Simulation summary

According to r²SCAN+U, Ni₃TeO₆ (R3, #146) has an elastic constant (C11) of 312 GPa, an elastic constant (C12) of 138 GPa, an elastic constant (C13) of 117 GPa, an elastic constant (C33) of 275 GPa, an elastic constant (C44) of 85.3 GPa and an elastic constant (C14) of 3.9 GPa.